Calculations on Pd2AuSbSn [P3m1] with r2SCAN+SOC yield a density of states within about 0.2 eV of the Fermi energy of 0.372 states/eV per atom. Calculations on MoWNb [I4mm] with PBE yield a density of states within about 0.2 eV of the Fermi energy of 0.429 states/eV per atom and a mean carrier speed at the Fermi energy of 7.782 10⁵ m/s. With PBEsol, we obtain for VZrC2 [P4/mmm] a density of states within about 0.2 eV of the Fermi energy of 0.469 states/eV per atom, a mean carrier speed at the Fermi energy of 4.042 10⁵ m/s, an arithmetic mean of the Voigt and Reuss shear moduli of 182.2 GPa, a VRH Young's modulus of 442.8 GPa, an elastic stiffness constant C11 of 491.2 GPa and an elastic stiffness constant C12 of 168.1 GPa. Calculations on AlVB [Cmcm] with LDA yield a density of states within about 0.2 eV of the Fermi energy of 0.616 states/eV per atom. With rSCAN, we obtain for TaNbC2 [P-6m2] a density of states within about 0.2 eV of the Fermi energy of 0.422 states/eV per atom and a mean carrier speed at the Fermi energy of 6.270 10⁵ m/s. With LDA, we obtain for SnCdS2 [P-4m2] (on the lattice of CdZnS2) (remark: doubtful) a density of states within about 0.2 eV of the Fermi energy of 0.227 states/eV per atom. With PW91, we obtain for Bi2Hg3 [P-3m1] (on the lattice of Au3Bi2) a density of states within about 0.2 eV of the Fermi energy of 0.407 states/eV per atom. With LDA, we obtain for niccolite (NiAs) (at 2 GPa) a density of states within about 0.2 eV of the Fermi energy of 0.547 states/eV per atom and a mean carrier speed at the Fermi energy of 5.868 10⁵ m/s. Calculations on VTaTiC2 [R3m] with PBEsol yield a density of states within about 0.2 eV of the Fermi energy of 0.416 states/eV per atom, a Drude ħω_p (rms average over x, y and z) of 2.650 eV, an ωp (basal plane) of 2.661 eV, an unscreened plasma frequency along c of 2.627 eV, a mean ρ0 × λ over crystal directions of 18.17 10⁻¹⁶ Ω m² and a ρ0λ within the basal plane of 17.23 10⁻¹⁶ Ω m². With r2SCAN+D3(BJ)-ATM, we obtain for SnAl2 [Fm-3m] (remark: doubtful) a density of states within about 0.2 eV of the Fermi energy of 0.257 states/eV per atom. Calculations on rock-salt ScS [Fm-3m] with PBEsol yield a density of states within about 0.2 eV of the Fermi energy of 0.504 states/eV per atom, a mean carrier speed at the Fermi energy of 7.556 10⁵ m/s, a Drude ħω_p (rms average over x, y and z) of 6.801 eV and a mean ρ0 × λ over crystal directions of 8.482 10⁻¹⁶ Ω m². Calculations on Ti2ZrVN4 [P4/mmm] with r2SCAN yield a density of states within about 0.2 eV of the Fermi energy of 0.500 states/eV per atom. Calculations on Ta2HfC3 [P-3m1] with r2SCAN yield a density of states within about 0.2 eV of the Fermi energy of 0.249 states/eV per atom, an arithmetic mean of the Voigt and Reuss shear moduli of 228.0 GPa, a VRH Young's modulus of 548.4 GPa, an elastic stiffness constant C11 of 598.8 GPa, an elastic stiffness constant C12 of 143.1 GPa and an elastic stiffness constant C13 of 177.4 GPa. Calculations on B2 RuZr with revPBE+SOC yield a density of states within about 0.2 eV of the Fermi energy of 0.306 states/eV per atom and a mean carrier speed at the Fermi energy of 6.519 10⁵ m/s. With PBEsol, we obtain for PdCd [P4/mmm] a density of states within about 0.2 eV of the Fermi energy of 0.245 states/eV per atom, a mean carrier speed at the Fermi energy of 10.59 10⁵ m/s, an arithmetic mean of the Voigt and Reuss shear moduli of 45.93 GPa, a VRH Young's modulus of 124.1 GPa, an elastic stiffness constant C11 of 189.3 GPa and an elastic stiffness constant C12 of 94.07 GPa. Calculations on SrCd [Pm-3m] (+1.12% shear strain between [001] and [110]) with RPBE yield a density of states within about 0.2 eV of the Fermi energy of 0.670 states/eV per atom, a mean carrier speed at the Fermi energy of 6.030 10⁵ m/s, an energy difference ΔE with respect to the unstrained lattice of 0.269 meV per atom and a shear component of the stress tensor of 0.239 GPa.